When V2RhPt5 [Amm2] is calculated with r²SCAN, the DOS at E_F with SOC is 0.96 per eV per atom and the E_coh (SOC) is 5.51 eV atom⁻¹.
We ran r²SCAN on intermetallic Pt2Sn3 [P6_3/mmc, #194] and found that its DOS at E_F with SOC is 0.30 per eV per atom.
We ran r²SCAN on intermetallic Zr2RhAu [P4/mmm, #123] and found that its DOS at E_F with SOC is 0.81 per eV per atom.
When yttrium gold oxide (Y2AuO4) [I4/mmm, #139] is calculated with r²SCAN, the DOS at E_F with SOC is 0.06 per eV per atom.
We ran r²SCAN+rVV10 on FeCrTe4 [P2/m] and found that its DOS at E_F with SOC is 0.34 per eV per atom.
When intermetallic Y2IrCu2 [C2/m, #12] is calculated with r²SCAN, the DOS at E_F with SOC is 0.50 per eV per atom and the E_coh (SOC) is 4.91 eV atom⁻¹.
We ran r²SCAN on intermetallic MgZrPtGa [F-43m, #216] and found that its DOS at E_F with SOC is 0.36 per eV per atom.
We ran r²SCAN on NbWB3 [Cmcm] and found that its DOS at E_F with SOC is 0.31 per eV per atom and its E_coh (SOC) is 7.10 eV atom⁻¹.